Calculated properties

With r²SCAN, we obtain for MnAl3 [I4/mmm] a resistivity times mean free path along worst axis of 21.0 ×10⁻¹⁶ Ω m². With r2SCAN+rVV10, we obtain for C11H17N5S2 [P-1] an elastic constant (C24) of -2.6 GPa, an elastic constant (C25) of 1.0 GPa, an elastic constant (C26) of 4.3 GPa, an elastic constant (C34) of -3.3 GPa, an elastic constant (C35) of 1.8 GPa and an elastic constant (C36) of -2.0 GPa. Calculations on In2ScSe4 [Imma] with r²SCAN yield a density of states within about 0.4 eV of the Fermi level of 0.403 states/eV per atom. Calculations on Se2V [R3m] (cell parameters taken from TaSe2) with HSE06+D3(BJ) yield a calculated band gap of 0.00 eV. With r²SCAN, we obtain for BeCSiTh2 [P21/m] a colour CIELAB (L*) of 72, a colour CIELAB (a*) of 2, a colour CIELAB (b*) of 4 and a colour CIELAB (C*) of 4. With r²SCAN, we obtain for CaIr2ScTa [I-4m2] a plasma frequency of 2.89 eV, a rms Fermi velocity of 3.05 ×10⁵ m/s, a resistivity times mean free path of 21.0 ×10⁻¹⁶ Ω m², a lowest plasma frequency of 2.67 eV, a highest plasma frequency of 3.29 eV and a resistivity times mean free path along best axis of 16.1 ×10⁻¹⁶ Ω m². Calculations on Y2CoNi [P4/mmm] with PBEsol+DMFT yield a largest lasting moment of a d shell in the paramagnet of 0.589 μB, a largest instantaneous moment of a d shell of 1.540 μB and a mass enhancement of the quasiparticles of 1.909. Calculations on La3N5O2Ta2 [I4/mmm] with r²SCAN yield an electron density of states mass of 0.61 m_e, an effective density of conduction states at 300 K of 1.2e+19 per cm³, a distance to the next conduction band of 0.15 eV, a hole mass of 0.99 m_e, a hole density of states mass of 2.8 m_e and an effective density of valence states at 300 K of 1.2e+20 per cm³.